First-principles data

GaRu4Ti5 in P4/mmm, No. 123, neutral vacancy on the Ru sublattice (VRu) (site 2 of 2), 40-atom supercell, elemental reference states by PET-OMAD-S (machine-learned potential) -> energy of formation 2.66 eV
MoHfO4 in C2/m, No. 12, evaluated at temperature T = 600 K by r2SCAN+U -> phonon thermal conductivity 11 W/(m·K), lattice thermal conductivity κ_pure of isotopically pure material 11 W/(m·K), lattice thermal conductivity at a crystallite size of 100 nm 8.0 W/(m·K), lattice thermal diffusivity α_L 3.6 mm²/s, isochoric volumetric heat capacity 3.16 MJ/(m³ K), specific-heat-weighted anharmonic phonon linewidth in percent of frequency 3.1
FeGe2 in I4/mcm, No. 140 by r2SCAN+DMFT at 600 K with a fixed double counting -> magnetic-ion contribution to the states at the poorer edge of the DMFT gap (0 if there is no gap or a wide band sets it) 0.00 %, mean persistent Fe moment (DMFT) 0.92 μ_B
Cu6SrGe2 in P4/mmm, No. 123 by r2SCAN -> number of electrons in occupied 3d states per Cu atom 9.8, Cu 3d-band center vs. E_F (occupied states) -3.08 eV, number of electrons in occupied 4s states per Ge atom 1.6, Ge 4s-band center vs. E_F (occupied states) -8.82 eV, number of electrons in occupied 4p states per Ge atom 3.5, Ge 4p-band center vs. E_F (occupied states) -3.03 eV
Fe3Y2B6 in Cmmm, No. 65 by r2SCAN -> free-carrier plasma frequency 2.17 eV, Fermi velocity v_F (rms) 2.57 ×10⁵ m/s, ρ_0λ product 28.5 ×10⁻¹⁶ Ω m², smallest intraband plasma frequency 2.02 eV, largest principal value of ω_p 2.26 eV, resistivity scaling figure of merit ρλ for the best axis 27.5 ×10⁻¹⁶ Ω m²
Sn2Pt3PdGd2 in P3m1, No. 156 by HSE06 -> computed E_g 0.00 eV
alpha-MoSi2 by r2SCAN -> resistivity ρ at 300 K 15.0 micro-ohm cm; vs measured: resistivity = 21.5 μΩ cm (tetragonal)
HfCu2Se3 in C2/m, No. 12, antisite Hf on the Cu sublattice (HfCu), Wyck. 4i, x/a = 0.04, y/b = 0, z/c = 0.16 by r2SCAN with HSE06 band edges (remark: further charges may be stable) -> ZPL (h⁺ capture at q = +2) 0.50 eV, Franck–Condon relaxation energy on hole trapping by the +2 charge state 0.36 eV, average vibrational quantum for hole capture by a center of charge +2 16 meV, lower bound on the electron–phonon coupling strength (Huang–Rhys S) for hole capture at defect charge +2 22.0, classical barrier ΔE_b for non-radiative hole capture in the +2 charge state 0.01 eV
Ni3La2Si6 in Cmmm, No. 65 by r2SCAN -> optical dielectric constant (real part, 633 nm) 4.5, Im(ε) at 633 nm 17
TiNi2Pt in P4/mmm by SevenNet-0 (machine-learned potential) (remark: without LO-TO splitting) -> highest-frequency Γ mode without LO–TO splitting 228 1/cm
Hf2NiN2 in I4/mmm, No. 139 by r2SCAN -> N(E_F) with SOC 0.34 per eV per atom, cohesive energy per atom with spin-orbit coupling (SOC) 6.79 eV/atom
Ag2HgSnSe3S in Cm, electrons by r2SCAN+SOC (remark: The undoped crystal's own electrons and holes change the coefficient by 10 μV/K or more up to 10¹⁸ per cm³ at 600 K and up to 10¹⁹ at 900 K, and the second set's often at heavier doping and lower temperature too. Those values hang on the gap, and on giving electrons and holes the same relaxation time. r2SCAN usually makes a gap too narrow. HSE06 gives these bands a gap of 0.57 eV) -> Seebeck coefficient α for a doping density of 1e+18/cm³ at 900 K -73 μV K⁻¹, Seebeck coefficient α for a doping density of 1e+19/cm³ at 900 K -99 μV K⁻¹, Seebeck coefficient α for a doping density of 1e+20/cm³ at 900 K -81 μV K⁻¹